First-principles data

Crystal  Symmetry  Method  Result
RuNiSi2  Pmn21  MACE-MPA-0 (machine-learned potential)  volume of the conventional unit cell (Z = 2) 104.5 Å³; volume per atom 13.06 Å³
Sc₄SnSe₃  Cmmm, #65  HSE06  volume of the conventional unit cell (Z = 2) 343.8 Å³
TaNb₅Sb₆  Cm, #8  LDA  volume of the conventional unit cell 489.7 Å³; number of formula units Z 2
Pd₄Au₂Cu₅  C2/m, #12  r2SCAN  volume of the conventional unit cell (22 atoms) 306.3 Å³
V₃Mo₅  P4/mmm, #123  r²SCAN+rVV10+SOC  volume of the conventional unit cell 116.4 Å³; number of formula units Z 1; volume per atom 14.55 Å³
Zr4Se3S5  Cm  PBE+D3(BJ)  volume of the conventional unit cell 549.5 Å³; number of formula units Z 2
Ba₂PdH₄  I4/mmm, #139  r2SCAN  volume of the conventional unit cell 231.4 Å³; number of atoms in the cell 14
YBiO₄  C2/c, #15  PBEsol  volume of the conventional unit cell 313.2 Å³; number of formula units Z 4
SrCeAg₂Br₈  P-1, #2  r²SCAN+rVV10  volume of the conventional unit cell 381.7 Å³; number of formula units Z 1
Pd2ZrGa  Fm-3m  LDA  volume of the conventional unit cell (16 atoms) 251.8 Å³
LiY2S2F3  P4mm  r2SCAN  volume of the conventional unit cell (16 atoms) 253.1 Å³; volume per atom 15.82 Å³
ZnZr₈N₄  I4/m, #87  r2SCAN  volume of the conventional unit cell (26 atoms) 421.5 Å³